Simulation summary

| crystal | symmetry | system | theory | mean phonon Γ/ω at 300 K (r2SCAN BTE) [%] | proportion of κL due to wave-like phonon tunnelling at 300 K (Boltzmann equation, r2SCAN) [%] |
|---|---|---|---|---|---|
| Gd2YH3O3 | Imm2 | temperature: 300 | Boltzmann equation in r²SCAN | 1.31 | 1.12 |
| PtBe5Te6 | P42/mmc, #131 | temperature: 300 | Boltzmann equation in r²SCAN | 0.29 | 0.92 |